Computed values

formula & space group & method & formation energy from the elements [eV per atom] \\
\hline
Nb4AlC3 & P63/mmc & DFT (r2SCAN) & -0.65 \\